crystal & space group & case & functional & remark & result \\
\hline
rhombohedral beryllium monosulfide & R3m & Be-site vacancy, at (0, 0, 0.68), Wyckoff 3a & r2SCAN with HSE06 band edges & further charges may be stable & zero phonon line (electron capture at charge -1) 2.25 eV; relaxation energy (electron capture at charge -1) 0.41 eV; mean phonon energy (electron capture at charge -1) 73 meV; lower bound on the Huang Rhys factor (electron capture at charge -1) 5.6; classical barrier to nonradiative capture (electron capture at charge -1) 2.09 eV; emission peak if radiative (electron capture at charge -1) 1.85 eV \\
orthorhombic SrSc$_{2}$S$_{4}$ & Pnma & Sc interstitial & r2SCAN with HSE06 band edges & further charges may be stable & zero phonon line (hole capture at charge +2) 1.45 eV; relaxation energy (hole capture at charge +2) 0.49 eV; mean phonon energy (hole capture at charge +2) 41 meV; lower bound on the Huang Rhys factor (hole capture at charge +2) 11.7; classical barrier to nonradiative capture (hole capture at charge +2) 0.47 eV; emission peak if radiative (hole capture at charge +2) 0.96 eV \\
tetragonal AgBi$_{4}$F$_{13}$ & I$\bar{4}$ & Zr substituting for Bi & r2SCAN with HSE06 band edges & - & zero phonon line (hole capture at charge 0) 4.12 eV; relaxation energy (hole capture at charge 0) 2.06 eV; mean phonon energy (hole capture at charge 0) 31 meV; lower bound on the Huang Rhys factor (hole capture at charge 0) 67.4; classical barrier to nonradiative capture (hole capture at charge 0) 0.51 eV; emission peak if radiative (hole capture at charge 0) 2.06 eV \\
orthorhombic CaAl$_{4}$S$_{7}$ & Pmn2$_{1}$ & S-site vacancy, Wyckoff 4b, (x, y, z) = (0.12, 0.31, 0.31) & r2SCAN with HSE06 band edges & further charges may be stable & zero phonon line (electron capture at charge +2) 2.51 eV; relaxation energy (electron capture at charge +2) 1.86 eV \\
orthorhombic La$_{3}$BO$_{3}$N$_{2}$ & Pnma & antisite N on the O sublattice, 4c (0.4, 0.25, 0.42) & r2SCAN with HSE06 band edges & - & zero phonon line (electron capture at charge 0) 1.39 eV; relaxation energy (electron capture at charge 0) 0.76 eV; mean phonon energy (electron capture at charge 0) 66 meV; lower bound on the Huang Rhys factor (electron capture at charge 0) 11.6; classical barrier to nonradiative capture (electron capture at charge 0) 0.13 eV; emission peak if radiative (electron capture at charge 0) 0.63 eV \\
double perovskite strontium magnesium molybdenum oxide & I4/m & Mn substituting for Mg & r2SCAN with HSE06 band edges & - & zero phonon line (electron capture at charge +3) 2.69 eV; relaxation energy (electron capture at charge +3) 0.52 eV; mean phonon energy (electron capture at charge +3) 70 meV; lower bound on the Huang Rhys factor (electron capture at charge +3) 7.3; classical barrier to nonradiative capture (electron capture at charge +3) 2.29 eV; emission peak if radiative (electron capture at charge +3) 2.17 eV \\
3C-carborundum & - & Co substituting for C & r2SCAN with HSE06 band edges & further charges may be stable & zero phonon line (electron capture at charge +2) 1.66 eV; relaxation energy (electron capture at charge +2) 0.37 eV; mean phonon energy (electron capture at charge +2) 73 meV; lower bound on the Huang Rhys factor (electron capture at charge +2) 5.0; classical barrier to nonradiative capture (electron capture at charge +2) 1.14 eV; emission peak if radiative (electron capture at charge +2) 1.29 eV \\
Lu2WO6 & P212121 & Nb on W's site & r2SCAN with HSE06 band edges & - & zero phonon line (electron capture at charge 0) 3.70 eV; relaxation energy (electron capture at charge 0) 1.19 eV; mean phonon energy (electron capture at charge 0) 48 meV; lower bound on the Huang Rhys factor (electron capture at charge 0) 24.7; classical barrier to nonradiative capture (electron capture at charge 0) 1.33 eV; emission peak if radiative (electron capture at charge 0) 2.51 eV \\
triclinic disilver dimolybdate & - & N substituting for O, Wyck. 2i, x/a = 0.14, y/b = 0.75, z/c = 0.84 & r2SCAN with HSE06 band edges & - & zero phonon line (electron capture at charge 0) 2.03 eV; relaxation energy (electron capture at charge 0) 0.40 eV; mean phonon energy (electron capture at charge 0) 59 meV; classical barrier to nonradiative capture (electron capture at charge 0) 1.64 eV; emission peak if radiative (electron capture at charge 0) 1.63 eV; emission width at 300 K (electron capture at charge 0) 0.40 eV \\
tetragonal Hf$_{3}$SiO$_{8}$ & I$\bar{4}$2m & O interstitial & r2SCAN with HSE06 band edges & - & zero phonon line (electron capture at charge +1) 5.22 eV; relaxation energy (electron capture at charge +1) 1.31 eV; mean phonon energy (electron capture at charge +1) 85 meV; lower bound on the Huang Rhys factor (electron capture at charge +1) 15.4; classical barrier to nonradiative capture (electron capture at charge +1) 2.94 eV; emission peak if radiative (electron capture at charge +1) 3.92 eV \\
MgSeO4 & Cmcm & C on O's site, site 8g at 0.25 0.47 0.25 & r2SCAN with HSE06 band edges & - & zero phonon line (electron capture at charge +2) 3.36 eV; classical barrier to nonradiative capture (electron capture at charge +2) 0.13 eV \\
orthorhombic ZnInAlO$_{4}$ & Cmcm & antisite Zn on the In sublattice & r2SCAN with HSE06 band edges & further charges may be stable & zero phonon line (electron capture at charge 0) 2.18 eV; relaxation energy (electron capture at charge 0) 1.15 eV; mean phonon energy (electron capture at charge 0) 56 meV; lower bound on the Huang Rhys factor (electron capture at charge 0) 20.6; classical barrier to nonradiative capture (electron capture at charge 0) 0.23 eV; emission peak if radiative (electron capture at charge 0) 1.03 eV \\
orthorhombic Zn$_{2}$VN$_{3}$ & Cmc2$_{1}$ & vanadium interstitial & r2SCAN with HSE06 band edges & further charges may be stable & zero phonon line (hole capture at charge +2) 1.33 eV; relaxation energy (hole capture at charge +2) 0.31 eV; mean phonon energy (hole capture at charge +2) 76 meV; lower bound on the Huang Rhys factor (hole capture at charge +2) 4.1; classical barrier to nonradiative capture (hole capture at charge +2) 0.82 eV; emission peak if radiative (hole capture at charge +2) 1.01 eV \\
cubic dysprosium sesquioxide & - & Ru interstitial defect & DD-RSH-CAM & further charges may be stable & zero phonon line (electron capture at charge +3) 4.41 eV; relaxation energy (electron capture at charge +3) 1.03 eV; mean phonon energy (electron capture at charge +3) 59 meV; lower bound on the Huang Rhys factor (electron capture at charge +3) 17.5; classical barrier to nonradiative capture (electron capture at charge +3) 2.76 eV; emission peak if radiative (electron capture at charge +3) 3.38 eV \\
ZnTe & F-43m & Ta on Zn's site & HSE06 & - & zero phonon line (hole capture at charge 0) 1.68 eV; relaxation energy (hole capture at charge 0) 0.24 eV; mean phonon energy (hole capture at charge 0) 16 meV; lower bound on the Huang Rhys factor (hole capture at charge 0) 15.3; classical barrier to nonradiative capture (hole capture at charge 0) 2.16 eV; emission peak if radiative (hole capture at charge 0) 1.44 eV \\
trigonal BiGaTeO$_{6}$ & P312 & antisite Ga on the Te sublattice & r2SCAN with HSE06 band edges & - & zero phonon line (electron capture at charge -2) 2.88 eV; relaxation energy (electron capture at charge -2) 1.28 eV; mean phonon energy (electron capture at charge -2) 42 meV; lower bound on the Huang Rhys factor (electron capture at charge -2) 30.6; classical barrier to nonradiative capture (electron capture at charge -2) 0.50 eV; emission peak if radiative (electron capture at charge -2) 1.60 eV \\